DFT results

| crystal | symmetry | case | theory | remark | maximum zone-center phonon frequency (no LO-TO splitting) [cm⁻¹] |
|---|---|---|---|---|---|
| Cs5F4I | C2/m | - | r²SCAN+D4 | without LO-TO splitting | 207 |
| Sc2HfIr2 | P-3m1, no. 164 | - | DFT (r2SCAN) | without LO-TO splitting | 260 |
| Ag4Cu3Al | I4/mmm | - | DFT (PBEsol) | without LO-TO splitting | 262 |
| CaThF6 | Fm-3m, no. 225 | - | PET-MAD-S 1.6 (machine-learned potential) | without LO-TO splitting | 583 |
| cubic CsMgPO4·6H2O | - | - | DFT (r2SCAN) | has imaginary modes; without LO-TO splitting | 3329 |
| ordered Sc0.5Al0.5N | P-4m2, no. 115 | at 6 GPa | DFT (r2SCAN) | without LO-TO splitting | 693 |
| ordered SrMg0.5Zn0.5 | P4mm, no. 99 | - | hybrid DFT (HSE06) | without LO-TO splitting | 189 |
| SrSnSb2O8 | C2/m | - | r²SCAN+D3(BJ)-ATM | without LO-TO splitting | 818 |
| ottemannite (tin sesquisulfide) | Pnma, no. 62 | +0.5% uniaxial strain along [010] | DFT (PBEsol) | without LO-TO splitting | 309 |
| AcAgOS | P4/nmm | - | hybrid DFT (HSE06) | without LO-TO splitting | 453 |
| Ca2LaRuO6 | P-1, no. 2 | - | DFT (r2SCAN) | without LO-TO splitting | 698 |
| GdYO3 | Pnma | - | DFT (r2SCAN) | has imaginary modes; without LO-TO splitting | 635 |